crystal & symmetry & theory & result \\
\hline
W6PtAl & Pm-3 & LDA & volume of the unit cell (Z = 1) 121.0 Å³; volume per atom 15.13 Å³ \\
TiNi5 & Cmmm & PBEsol & volume of the unit cell (Z = 2) 131.6 Å³ \\
As1 Se1 Sn2 & R$\bar{3}$m & SevenNet-0 (machine-learned potential) & volume of the unit cell (hexagonal axes, 12 atoms) 309.3 Å³; volume per atom 25.77 Å³ \\
C3 Ge3 Pb1 Si5 & P3m1 & PBEsol & volume of the unit cell 185.8 Å³; number of formula units Z 1 \\
C54 Hf1 Ti26 Zr27 & P$\bar{1}$ & r²SCAN & volume of the unit cell (108 atoms) 1260 Å³ \\
YMnIn & C2/m & PBEsol & volume of the unit cell (12 atoms) 246.8 Å³; volume per atom 20.57 Å³ \\
S1 Sn1 & Imm2 & r2SCAN+rVV10 & volume of the unit cell (8 atoms) 217.9 Å³ \\
Ba4Bi2O & I4/mmm & HSE06 & volume of the unit cell 523.1 Å³; number of formula units Z 2; volume per atom 37.36 Å³ \\
In1 Pd1 Ti1 & P$\bar{6}$2m & HSE06 & volume of the unit cell 155.1 Å³; number of formula units Z 3 \\
F3 P1 & Pnma & HSEsol & volume of the unit cell 384.5 Å³; number of atoms in the cell 16; volume per atom 24.03 Å³ \\
Ba2 Br2 Cu1 O2 & P2$_{1}$/m & r2SCAN+rVV10 & volume of the unit cell 379.8 Å³; number of atoms in the cell 14; volume per atom 27.13 Å³ \\
Ca1 K2 S4 Ti1 & P2/m & PBEsol & volume of the unit cell 182.6 Å³; number of atoms in the cell 8 \\
Br1 I1 Zr1 & R3m & r2SCAN+rVV10 & volume of the unit cell (hexagonal axes, 9 atoms) 250.7 Å³ \\
Fe1 N1 Sc3 & Pm$\bar{3}$m & MS2 & volume of the unit cell 83.77 Å³; number of atoms in the cell 5 \\
Bi1 In1 S3 & P2$_{1}$/m & PBEsol & volume of the unit cell 250.1 Å³; number of atoms in the cell 10; volume per atom 25.01 Å³ \\
Br3 Pb1 Tl1 & Pm$\bar{3}$m & HSE06 & volume of the unit cell 206.8 Å³; number of formula units Z 1 \\
As1 Ca1 I1 Zn1 & P$\bar{3}$m1 & rev-vdW-DF2 & volume of the unit cell (8 atoms) 218.1 Å³; volume per atom 27.26 Å³ \\
C4 Mo3 Nb5 & Cm & HSE06 & volume of the unit cell (Z = 2) 317.9 Å³; volume per atom 13.24 Å³ \\
Ag1 Cs1 Mg1 Te2 & I$\bar{4}$m2 & r2SCAN+rVV10 & volume of the unit cell 329.9 Å³; number of formula units Z 2; volume per atom 32.99 Å³ \\
F2 Ni1 Pt1 & R$\bar{3}$m & r2SCAN+U+rVV10 & volume of the unit cell (hexagonal axes, 12 atoms) 171.6 Å³ \\
Mn3 O5 & C2/c & r2SCAN+U+rVV10 & volume of the unit cell (32 atoms) 323.8 Å³ \\
AgCuAl4 & R-3m & r²SCAN & volume of the unit cell (hexagonal axes) 307.0 Å³; number of atoms in the cell 18; volume per atom 17.06 Å³ \\
Nb1 O5 Sb1 & P2$_{1}$/c & r²SCAN & volume of the unit cell 332.6 Å³; number of atoms in the cell 28 \\
As1 Au3 Se4 & P$\bar{4}$3m & LDA & volume of the unit cell (8 atoms) 168.6 Å³ \\
Hf1 O4 Zr1 & P2$_{1}$/c & PBE & volume of the unit cell 154.6 Å³; number of atoms in the cell 12 \\
Mg1 S1 Se1 Zn1 & P3m1 & LDA & volume of the unit cell 264.4 Å³; number of formula units Z 3 \\
Al2 Pd1 S4 & P4$_{2}$/mnm & r2SCAN+rVV10 & volume of the unit cell (14 atoms) 300.7 Å³; volume per atom 21.48 Å³ \\
N6 Nb5 Ta1 & C2/m & PBEsol & volume of the unit cell 252.5 Å³; number of formula units Z 2 \\
Al2 Se2 Te1 & I4$_{1}$md & OFR2 & volume of the unit cell 561.3 Å³; number of formula units Z 4; volume per atom 28.06 Å³ \\
infinite-layer LaNiO$_{2}$ & - & HISS & volume of the unit cell 52.54 Å³; number of atoms in the cell 4; volume per atom 13.13 Å³ \\
PtCuAl2 & I-4m2 & r2SCAN+rVV10 & volume of the unit cell 108.7 Å³; number of formula units Z 2 \\
Cl14 Mo3 Ni2 & P$\bar{1}$ & r2SCAN+U+rVV10 & volume of the unit cell (Z = 2) 952.3 Å³; volume per atom 25.06 Å³ \\